Crystal & Space group & Method & Result \\
\hline
AuBaGe$_2$Pt & I$\bar{4}$m2, #119 & HSE06 & theoretical band gap 0.00 eV \\
BiInIrO6 & P-31c & r²SCAN & mean on site force constant (Bi) 106 N/m; mean on site force constant (In) 256 N/m; mean on site force constant (Ir) 681 N/m; mean on site force constant (O) 180 N/m \\